Calculated properties

Within DFT-r2SCAN, Ti3Ni4Bi4 (I-42m) is found to have a shear modulus μ of 55.0 GPa, a Young's modulus of elasticity of 141 GPa, a Poisson coefficient of 0.28, a ρ_calc of 9.36 g/cc, a B of 109 GPa and a universal anisotropy index (5G_V/GR + KV/KR − 6) of 0.00.

LaPtSbO6 (P312) (biaxial ε∥ = +0.8%, (0001) plane) was studied in r²SCAN+D3(BJ)-ATM, where its ⟨ε∞⟩ equals 4.564, its directionally averaged long-wavelength refractive index equals 2.136 and its extraordinary minus ordinary refractive index equals -0.233.